DFT results

OsHgCa2O6 in R3 by r2SCAN meta-GGA => hole effective mass in the ab plane 7.0 m₀, hole effective mass along [001] 12 m₀